Simulation summary

We ran PET-OMat-S (machine-learned potential) on Ti3AgN in P6_3/mmc and found that its cell volume is 144.4 Å³ and its number of formula units Z is 2. We ran optB88-vdW on AlBNSb in Cm, monoclinic and found that its unit cell volume is 258.2 Å³ and its number of formula units Z is 4.